* orthorhombic EuSn (space group Cmcm): r2SCAN compression modulus 40 GPa
* monoclinic YAgGe2 (space group P2_1/m): r2SCAN E_form -0.45 eV/atom